{"formula": "monoclinic GaLuO4Zn", "sg": "C2/m", "xc": "r2SCAN", "conventional cell volume [Å³]": 332.6, "number of formula units Z": 4, "volume per atom [Å³]": 11.88}
{"formula": "orthorhombic Hg4PbSe5", "sg": "Imm2", "xc": "MACE-MPA-0 (machine-learned potential)", "conventional cell volume [Å³]": 658.8, "number of atoms in the cell": 20, "volume per atom [Å³]": 32.94}